Calculated properties

DFT (r2SCAN) run on C12H14Cl2N2O8 in P-1, #2 finished: r2SCAN gap without the coupling = 3.61 eV
DFT (r2SCAN) run on Na8HfSb4 in Fd-3m, #227 finished: r2SCAN gap without the coupling = 1.77 eV
DFT (r2SCAN) run on gamma-palladium chloride finished: r2SCAN gap without the coupling = 0.79 eV
DFT (r2SCAN) run on sodium tetrahydroxyborate in P2_1/c, #14 finished: r2SCAN gap without the coupling = 5.89 eV